Simulation summary

formula  space group  functional  remark  energy relative to the Fmm2 order [meV/atom]
monoclinic SnCdAg2Se2Te2  C2, monoclinic  r²SCAN50  doubtful: it includes the strain energy of another functional's geometry  -10.81